## Co3Zn(110) surface (space group P4/mmm), thickness t = 5.3 Å
DFT (LDA) results
remark: doubtful: it includes the strain energy of another functional's geometry
surface energy σ: 2.67 J/m2

## ScTe (space group P63/mmc), (20-21) surface
DFT-r2SCAN results
surface energy σ: 0.63 J/m2

## CaAu2Zn5(010) surface (space group Immm), thickness t = 11.1 Å
HISS results
remark: doubtful: it includes the strain energy of another functional's geometry
surface energy σ: 0.91 J/m2

## Li6Mg2CdSi3Te12(105) surface (space group I-4)
DFT-r2SCAN results
remark: may be polar
surface energy σ: 0.39 J/m2

## La2Al7(31-2) surface (space group C2/m)
DFT-r2SCAN results
surface energy σ: 0.88 J/m2

## FeSeS(100) surface (space group P2_1/c), ISPIN = 1
r2SCAN+rVV10 results
surface energy σ: 1.04 J/m2

## NiNb4Se8(0001) surface (space group P6_3/mmc)
r2SCAN+rVV10 results
surface energy σ: 0.57 J/m2

## LiAgGa2S4(101) surface (space group I-4)
r2SCAN+rVV10 results
surface energy σ: 0.66 J/m2

## FeNi3Si2P10(001) surface (space group P-1), ISPIN = 1
DFT-r2SCAN results
surface energy σ: 1.27 J/m2

## ordered CdSe0.5Te0.5(110) surface (space group I-42d), thickness t = 8.9 Å
Stillinger-Weber (force field) results
surface energy σ: 0.67 J/m2

## Ge8Te7Se (space group R3m), (0001) surface
r2SCAN+rVV10 results
remark: may be polar
surface energy σ: 0.41 J/m2

## ScHf3N (space group P3m1), (10-13) surface
DFT-r2SCAN results
surface energy σ: 1.84 J/m2

## Fe3NiSi(11-20) surface (space group R3m)
DFT-r2SCAN results
surface energy σ: 2.18 J/m2

## Ag2SiTe3(010) surface (space group P2_1/c), thickness t = 10.9 Å
optB88-vdW results
remark: doubtful: it includes the strain energy of another functional's geometry
surface energy σ: 0.32 J/m2

## TaVMn2(111) surface (space group Fm-3m), ISPIN = 1
DFT-r2SCAN results
surface energy σ: 3.75 J/m2

## Fr3As(0001) surface (space group P6_3/mmc), thickness t = 5.7 Å
DFT-PBEsol results
surface energy σ: 0.15 J/m2

## KSn2Br5(001) surface (space group I4/mcm), outermost layer a half-occupied layer of K, subsurface 2 Br
r2SCAN+rVV10 results
surface energy σ: 0.23 J/m2

## MnNiSi2(210) surface (space group P2_1)
DFT-r2SCAN results
surface energy σ: 1.73 J/m2

## Sr2TiGeO6 (space group P4/mmm), (101) surface
DFT-r2SCAN results
surface energy σ: 1.17 J/m2

## BaLa3LuSi3O13(010) surface (space group P2_1)
DFT-r2SCAN results
surface energy σ: 0.82 J/m2

## TiMo(100) surface (space group Pm-3m)
DFT-r2SCAN results
surface energy σ: 2.22 J/m2

## GdIr(101) surface (space group Cmcm)
DFT-r2SCAN results
surface energy σ: 1.27 J/m2

## TiCo(001) surface (space group Cmcm), thickness t = 4.0 Å
DFT-PBEsol results
surface energy σ: 2.28 J/m2

## Nb13In3(321) surface (space group Fm-3)
DFT-r2SCAN results
surface energy σ: 2.25 J/m2

## La6AsTe3S2(10-1) surface (space group C2/m), outermost layer 3 La, subsurface AsTe3S2
r2SCAN+rVV10 results
surface energy σ: 0.71 J/m2

## Yb2Ge(001) surface (space group Pnma), outermost layer Yb, subsurface Ge
DFT-r2SCAN results
surface energy σ: 0.87 J/m2

## As2Se2S(40-1) surface (space group C2/m)
r2SCAN+rVV10 results
surface energy σ: 0.27 J/m2

## Sr2Ga2O5(100) surface (space group Pbca), outermost layer a half-occupied layer of Sr2O2, subsurface Ga, O, O, O, Ga, SrO, SrO, Ga, O, O, O, Ga, Sr2O2 and Ga
DFT-r2SCAN results
surface energy σ: 1.04 J/m2

## Ta6Fe7(01-12) surface (space group R-3m), outermost layer a half-occupied layer of Fe, subsurface Ta, Fe and Ta2Fe2
DFT-r2SCAN results
surface energy σ: 2.97 J/m2

## Ba2AgAuAs2(11-20) surface (space group P-6m2), thickness t = 6.8 Å
DFT-HSE06 results
remark: doubtful: it includes the strain energy of another functional's geometry
surface energy σ: 0.73 J/m2

## LaSi3N5 (space group P212121), (100) surface, ending in La (out of La2Si6) over N (out of 3 N), N, 2 N (out of 3 N), N, LaSi6 (out of La2Si6) and N
DFT-r2SCAN results
surface energy σ: 2.13 J/m2

## Mn2NiAu(112) surface (space group I4/mmm)
DFT-r2SCAN results
surface energy σ: 1.54 J/m2